First-principles data

Q: What does r²SCAN+rVV10 give for ZrCrSe₃F (P-3m1, trigonal)?
A: The conventional cell volume (24 atoms) is 515.0 Å³ and the volume per atom is 21.46 Å³.

Q: What does MACE-MPA-0 (machine-learned potential) give for InGe2TaO6 (P4/mmm)?
A: The conventional cell volume is 137.9 Å³, the number of atoms in the cell is 10 and the volume per atom is 13.79 Å³.

Task: estimate the PET-OMat-S+D3(BJ) (machine-learned potential) result for ordered ZnS₀.₅Se₀.₅ (Pmc2₁, orthorhombic).
Answer: volume of the conventional unit cell (8 atoms) 168.3 Å³

Task: estimate the r2SCAN result for Zn₄Ni (P2₁3, cubic).
Answer: unit cell volume 260.0 Å³ and number of atoms in the cell 20

Task: estimate the PBEsol result for wurtzite AlN (P63mc).
Answer: cell volume V 41.84 Å³, number of atoms in the cell 4 and volume per atom 10.46 Å³

Q: What does r2SCAN give for CoPt2O6 (P-31m)?
A: The unit cell volume (Z = 1) is 94.27 Å³ and the volume per atom is 10.47 Å³.

Task: estimate the PBEsol result for Co₂MgCaSi₂ (P-3m1, trigonal).
Answer: unit-cell volume 94.57 Å³, number of formula units Z 1 and volume per atom 15.76 Å³

Task: estimate the revPBE result for L12 AuCu₃.
Answer: unit cell volume 55.43 Å³ and number of atoms in the cell 4

Q: What does PBEsol give for GaAl7N8 (Pm)?
A: The volume of the unit cell is 169.2 Å³, the number of formula units Z is 1 and the volume per atom is 10.57 Å³.

Task: estimate the PBEsol result for LiNa₃Te₂ (P-4m2, tetragonal).
Answer: cell volume 177.7 Å³ and number of formula units Z 1

Q: What does PBE+U give for BaCaTiO4 (I4mm)?
A: The volume of the conventional unit cell is 201.2 Å³ and the number of atoms in the cell is 14.

Q: What does GAM give for BaSrSb2O4Cl2 (Amm2)?
A: The volume of the unit cell (20 atoms) is 424.8 Å³.

Task: estimate the HSE06 result for Hf₃Sb₂ (R-3m, rhombohedral).
Answer: volume of the conventional unit cell (hexagonal axes, 30 atoms) 724.4 Å³

Task: estimate the r2SCAN result for Al₁₂Ti₂₀N₁₃ (P3m1, trigonal).
Answer: unit-cell volume 571.5 Å³ and number of atoms in the cell 45

Task: estimate the PET-OMat-S (machine-learned potential) result for V₂TiZrSi₄ (Pmm2, orthorhombic).
Answer: unit cell volume (8 atoms) 120.2 Å³ and volume per atom 15.02 Å³

Q: What does PET-MAD-S 1.6 (machine-learned potential) give for HgBe₄S₅ (R3m, rhombohedral)?
A: The volume of the conventional unit cell (hexagonal axes, Z = 3) is 490.2 Å³.